First-principles data

formula & symmetry & case & functional & remark & result \\
\hline
Li$_{2}$NaSb & #225 & - & r²SCAN & - & energy above hull 0.0 meV/atom; cohesive energy 2.39 eV/atom; density 3.34 g/cm³; formation energy with spin-orbit coupling -0.698 eV/atom \\
In$_{6}$Ba$_{6}$Li$_{6}$NHOF$_{36}$ & #1 & - & r²SCAN & - & volume 14.5 Å³ per atom \\
C$_{24}$H$_{23}$NO$_{5}$S & #1 & - & r2SCAN+SOC & - & valence spin splitting 0.00 meV; conduction spin splitting 0.00 meV \\
ordered PtSe$_{0.25}$S$_{0.75}$ & #115 & at 600 kelvin & r²SCAN & - & lattice thermal conductivity 20 W/(m K); isotopically pure lattice thermal conductivity 20 W/(m K); lattice thermal conductivity in 100 nm grains 11 W/(m K); lattice thermal diffusivity 9.7 mm²/s; isochoric heat capacity 2.07 MJ/(m³ K); heat capacity weighted anharmonic linewidth percent of frequency 0.66 \\
Ta$_{3}$BiK$_{4}$O$_{12}$ & #229 & - & HSE & - & calculated band gap with spin-orbit coupling 2.35 eV \\
AuTi$_{2}$Hf & #123 & - & MS-B86bl & - & formation energy -0.29 eV per atom \\
Mg2Au3Sb & P-3m1 & on the lattice of Mg2Ir3Sb & HSE & - & calculated band gap 0.00 eV \\
CuCdZnAlTe4 & I-4 & - & r²SCAN & - & energy above competing phases 11 meV/atom; cohesive energy 2.87 eV/atom \\
Sc$_{2}$Y$_{2}$Ge$_{2}$N & #139 & - & r²SCAN & - & nearest neighbours (Sc–N) 2.15 Å; nearest neighbours (Y–N) 2.55 Å; nearest neighbours (Sc–Ge) 2.95 Å \\
K2NiF4-type CoLaSrO$_{4}$ & #107 & at 300 kelvin & r2SCAN+U & - & frequency below which heat is carried (50%) 68 cm-1; frequency below which heat is carried (90%) 246 cm-1 \\
FeAsTe & #18 & - & derived from r2SCAN and from the RPA on formation and cohesion (on r2SCAN's orbitals) & - & excess of the RPA's formation energy over the functional's -0.17 eV per atom \\
Ca4Ga6O13 & I-43m & - & r²SCAN & - & lowest optical phonon at the zone centre (negative if imaginary) 47.32 cm⁻¹ \\
CsSCN & #62 & - & r2SCAN0 & - & isotropic shear modulus 4.96 GPa; isotropic Young's modulus 13.3 GPa; isotropic Poisson's ratio 0.337; elastic constant C11 20.2 GPa; elastic constant C12 7.0 GPa; elastic constant C13 14.6 GPa \\
Cd$_{3}$Mg$_{2}$S$_{4}$Se & #160 & - & HSE & - & lowest optical phonon at the zone centre (negative if imaginary) 29.36 cm⁻¹ \\
Sc$_{2}$MgS$_{3}$ & #62 & - & r²SCAN & - & mean Bader charge (Mg) 1.71 e; mean Bader charge (Sc) 1.63 e; mean Bader charge (S) -1.66 e \\
Cu$_{3}$Pd$_{4}$Fe & #123 & - & r²SCAN & - & permittivity at 633 nm (ε1) -16; permittivity at 633 nm (ε2) 25 \\
ZrSr$_{2}$O$_{2}$S$_{2}$ & #139 & - & SevenNet-0 (machine-learned potential) & - & elastic constant C44 31.40 GPa; Poisson's ratio (Hill average) 0.279; longitudinal speed of sound in a polycrystal 5.912 km/s; transverse speed of sound in a polycrystal 3.275 km/s; elastic Debye temperature 403.1 K \\
Al$_{3}$InAs$_{2}$Sb$_{2}$ & #35 & neutral vacancy on the As sublattice, 32-atom cell, μ$_{i}$ = μ$_{i}$(pure element) & r²SCAN & - & formation energy 3.63 eV \\
Au$_{2}$MnMg & #123 & - & r²SCAN & - & states at the Fermi level 0.29 per eV per atom \\
Sc2Pd5Ge & Pbam & - & r²SCAN & - & quadrupole coupling size (Ge) 25.7 MHz; highest NQR line (Ge) 3.95 MHz \\
Sc3Te4 & C2/m & - & r2SCAN+rVV10 & - & states at Fermi level with spin-orbit coupling 0.33 per eV per atom \\
Nb$_{3}$KO$_{8}$ & #63 & Mo replacing Nb, 8f (0, 0.37, 0.06) & r2SCAN with HSE06 band edges & - & unpaired electrons (charge +1) 0.00; unpaired electrons (charge 0) 1 \\
GdSiTe$_{3}$ & #148 & - & r2SCAN+rVV10 & - & energy above hull 2 meV/atom; cohesive energy 4.19 eV/atom; density 5.62 g/cm³; formation energy with spin-orbit coupling -0.864 eV/atom \\
TaHfN$_{3}$ & #12 & - & the learned potential PET-MAD, at its own relaxed structure and not DFT's & - & volume in a learned potential, at its own relaxed structure 13.40 Å³ per atom; formation energy in a learned potential, at its own relaxed structures -1.494 eV per atom; energy above rivals in a learned potential, at its own relaxed structures 69 meV per atom \\
Ta2O3F3 & Pm-3m & - & r²SCAN & - & volume 15.4 Å³ per atom \\
Ru$_{7}$Ag & #123 & in the AgCu$_{7}$ lattice & r²SCAN & without LO-TO splitting & highest zone-center phonon frequency 329 cm⁻¹ \\
Al$_{3}$GaInY$_{2}$As$_{7}$ & #8 & - & GGA-PBEsol & - & volume 26.1 Å³ per atom \\
Ba$_{2}$SrAs$_{2}$O$_{8}$ & #166 & - & r²SCAN & - & mean Bader basin volume (Ba) 22.1 Å³; mean Bader basin volume (Sr) 17.8 Å³; mean Bader basin volume (As) 7.6 Å³; mean Bader basin volume (O) 15.2 Å³ \\
Al$_{7}$Cu$_{16}$Tm$_{6}$ & #225 & - & r²SCAN & - & states at the Fermi level per eV per atom of its element (Tm 5d) 0.90; states at the Fermi level per eV per atom of its element (Cu 3d) 0.11; states at the Fermi level per eV per atom of its element (Al 3p) 0.47 \\
TiCdO$_{3}$ & #33 & - & r2SCAN shifted to the HSE06 gap & - & onset of direct absorption at 1 per μm 4.15 eV; calculated onset above band gap 0.17 eV; onset of direct absorption at 10 per μm 4.33 eV; direct absorption at 589 nm 0.00 per μm; efficiency of an ideal solar cell 0.5 μm thick by direct absorption 0.0 % \\
ZrHfCuS$_{4}$ & #74 & - & r²SCAN & - & formation energy -1.53 eV per atom \\
AgPtCa$_{4}$ & #123 & - & r²SCAN & - & states at Fermi level with spin-orbit coupling 0.44 per eV per atom \\